Simulation summary

C7H8N6O2S (P-1); r²SCAN+rVV10; S-site V$_{zz}$ 16.1 ×10²¹ V/m²; S-site field-gradient asymmetry parameter 0.86; modulus of the sulfur nuclear quadrupole coupling e²Qq/h 27.1 MHz; highest pure quadrupole resonance frequency of sulfur 15.1 MHz
La$_3$P$_4$Sr (P2/c, no. 13); r²SCAN+rVV10; Sr-site V$_{zz}$ 0.82 ×10²¹ V/m²; Sr-site field-gradient asymmetry parameter 0.08; modulus of the strontium nuclear quadrupole coupling e²Qq/h 6.02 MHz; highest pure quadrupole resonance frequency of strontium 1.00 MHz
Ba$_3$Ni$_2$Zn (Pnma, no. 62); r2SCAN; Zn-site V$_{zz}$ 5.21 ×10²¹ V/m²; Zn-site field-gradient asymmetry parameter 0.59; modulus of the zinc nuclear quadrupole coupling e²Qq/h 15.4 MHz; highest pure quadrupole resonance frequency of zinc 4.35 MHz
Cs2CaInSb2 (Ibam); r²SCAN+rVV10; Sb-site V$_{zz}$ 21.5 ×10²¹ V/m²; Sb-site field-gradient asymmetry parameter 0.95; modulus of the antimony nuclear quadrupole coupling e²Qq/h 282 MHz; highest pure quadrupole resonance frequency of antimony 75.2 MHz
AgCaF$_6$Fe (P4$_2$nm, no. 102); r²SCAN+U; Fe-site V$_{zz}$ 1.57 ×10²¹ V/m²; Fe-site field-gradient asymmetry parameter 0.05
CrO$_3$Sc (P2$_1$3, no. 198); r²SCAN+U; Sc-site V$_{zz}$ -0.31 ×10²¹ V/m²; Sc-site field-gradient asymmetry parameter 0.24; modulus of the scandium nuclear quadrupole coupling e²Qq/h 1.67 MHz; highest pure quadrupole resonance frequency of scandium 0.356 MHz; Cr-site V$_{zz}$ -0.80 ×10²¹ V/m²; Cr-site field-gradient asymmetry parameter 0.10
CsPdS (C2/m, no. 12); r²SCAN+rVV10; Cs-site V$_{zz}$ -5.25 ×10²¹ V/m²; Cs-site field-gradient asymmetry parameter 0.71; modulus of the cesium nuclear quadrupole coupling e²Qq/h 0.435 MHz; highest pure quadrupole resonance frequency of cesium 0.088 MHz; S-site V$_{zz}$ -12.5 ×10²¹ V/m²; S-site field-gradient asymmetry parameter 0.11
C14H13N5O5S (P-1); r²SCAN+rVV10; S-site V$_{zz}$ 5.64 ×10²¹ V/m²; S-site field-gradient asymmetry parameter 0.06; modulus of the sulfur nuclear quadrupole coupling e²Qq/h 9.47 MHz; highest pure quadrupole resonance frequency of sulfur 4.74 MHz